First-principles data

## SrMgAsF (P4/nmm)
r²SCAN results
principal component of the electric field gradient at the strontium site: 3.46 ×10²¹ V/m²
EFG asymmetry parameter η at the Sr site: 0.00
magnitude of the Sr quadrupole coupling constant: 25.5 MHz
highest Sr NQR frequency: 4.25 MHz
principal component of the electric field gradient at the magnesium site: 0.191 ×10²¹ V/m²
EFG asymmetry parameter η at the Mg site: 0.00